## monoclinic FePO4·H2O (C2/c)
HSE06 results
largest sphere-integrated Fe moment magnitude: 4.03 Bohr magnetons

## triclinic Fe5Mn3O12 (P1)
HSE06 results
largest sphere-integrated Fe moment magnitude: 4.00 Bohr magnetons
largest sphere-integrated Mn moment magnitude: 3.35 Bohr magnetons
largest sphere-integrated O moment magnitude: 0.29 Bohr magnetons